Formula; Space group; System; Method; Remark; Surface energy γ [J/m2]
MgFeH3; Pm-3m; (110) surface; r2SCAN; -; 1.12
GdF3; Pnma; (010) surface, 7.0 Å film; r2SCAN; -; 0.65
Mn2GeS4; Pnma; (121) surface, ending in S over 2 S; r2SCAN; -; 0.49
Hf4NiIr; I422; (101) surface; r2SCAN; -; 2.02
ThP2S6; #84; (120) surface; r²SCAN+rVV10; -; 0.44
V3Ni9Cu2; #65; (171) surface; r2SCAN; -; 2.34
CsAuSe3; #15; (001) surface, 3.5 Å thick; PBEsol; -; 0.14
Ba2La2MgIr2O12; #148; (0001) surface; r2SCAN; -; 0.48
Zn3MnS4; #121; (102) surface; r²SCAN+rVV10; -; 0.70
Ni5B3; I4/mcm; (112) surface, no spin; r2SCAN; -; 2.32
Sr3MgGe5O14; #150; (02-21) surface; r2SCAN; -; 1.16
Li4Pd2GeTe; #115; (001) surface; r²SCAN+rVV10; -; 0.68
In2SbSe2; #12; (11-1) surface; r²SCAN+rVV10; perhaps lowered by a distortion; 0.55
Nd3N2Cl; #194; (0001) surface; r²SCAN+rVV10; -; 0.71
Fe5Ga3Ge2; #63; (113) surface; r2SCAN; -; 1.52
Lu3Ni2Ga4; #62; (100) surface, nonmagnetic calculation; r2SCAN; -; 1.46